Simulation summary

formula  symmetry  functional  result
NpPd₂Ge₂  I4/mmm  PBEsol  conventional cell volume 177.1 Å³; number of atoms in the cell 10; volume per atom 17.71 Å³
matlockite (PbFCl)  P4/nmm  RPBE  conventional cell volume 133.9 Å³; number of atoms in the cell 6
NbWTi₂O₈  Immm  MACE-MPA-0 (machine-learned potential)  conventional cell volume 279.5 Å³; number of formula units Z 2
Ti₃Nb₂Ru₃  Cmmm  PBEsol  conventional cell volume (16 atoms) 240.7 Å³; volume per atom 15.04 Å³